First-principles data

Calculations on a substitutionally disordered alloy of ZnVAlO4 in I4_1/amd, No. 141 with r²SCAN+U yield an alloy formation energy relative to the end members of 15.0 meV/atom, a regular solution parameter Ω of 0.210 eV per shared site, a net spin magnetization of 0.00 μB/atom, a density of 4.90 g/cc and an excess volume relative to Vegard's law of 0.3 %. Calculations on a substitutionally disordered alloy of AgRh0.5Ga0.5O2 in R-3m, No. 166 with r2SCAN yield an alloy formation energy relative to the end members of -9.7 meV/atom, a regular solution parameter Ω of -0.155 eV per shared site, a density of 7.60 g/cc and an excess volume relative to Vegard's law of 0.0 %. Calculations on a random alloy of Pt2Si2.25Sn0.75 in P63/mmc with r2SCAN (remark: The cell didn't keep the structure that is given, since its atoms lie 0.34 Å (rms) from their sites, so its values are those of a distorted form) yield an alloy formation energy relative to the end members of 43.8 meV/atom, a regular solution parameter Ω of 0.390 eV per shared site, a density of 10.29 g/cc and an excess volume relative to Vegard's law of 1.8 %. Calculations on a substitutionally disordered alloy of Ag0.133Pb0.867Se in Fm-3m, No. 225 with r²SCAN+rVV10 yield an alloy formation energy relative to the end members of 29.6 meV/atom, a regular solution parameter Ω of 0.513 eV per shared site, a net spin magnetization of 0.00 μB/atom, a density of 8.19 g/cc and an excess volume relative to Vegard's law of 0.1 %. With r²SCAN+U, we obtain for a substitutionally disordered alloy of Zn0.75Ni0.25CO3 in R-3c, No. 167 an alloy formation energy relative to the end members of 0.5 meV/atom, a regular solution parameter Ω of 0.015 eV per shared site, a net spin magnetization of 0.00 μB/atom, a density of 4.44 g/cc and an excess volume relative to Vegard's law of 0.0 %. With r2SCAN, we obtain for a substitutionally disordered alloy of Sc5Si1.5Ga1.5 in P6_3/mcm, No. 193 an alloy formation energy relative to the end members of -5.9 meV/atom, a regular solution parameter Ω of -0.063 eV per shared site, a density of 3.80 g/cc and an excess volume relative to Vegard's law of -0.1 %. With r2SCAN, we obtain for a substitutionally disordered alloy of Sr0.75La0.25Rh2Ge2 in I4/mmm, No. 139 an alloy formation energy relative to the end members of 3.0 meV/atom, a regular solution parameter Ω of 0.080 eV per shared site, a density of 7.91 g/cc and an excess volume relative to Vegard's law of -0.1 %. With r²SCAN+rVV10, we obtain for a substitutionally disordered alloy of Ru0.25V1.75O5 in Pmmn, No. 59 an alloy formation energy relative to the end members of 21.5 meV/atom, a regular solution parameter Ω of 0.688 eV per shared site, a net spin magnetization of 0.00 μB/atom, a density of 3.74 g/cc and an excess volume relative to Vegard's law of -0.3 %. Calculations on a substitutionally disordered alloy of Ni0.5W1.5B in I4/mcm, No. 140 with r2SCAN (remark: The cell didn't keep the structure that is given, since the atoms of one kind of site moved 0.15 Å together, so its values are those of a distorted form) yield an alloy formation energy relative to the end members of 96.9 meV/atom, a regular solution parameter Ω of 0.776 eV per shared site, a density of 15.2 g/cc and an excess volume relative to Vegard's law of 2.3 %.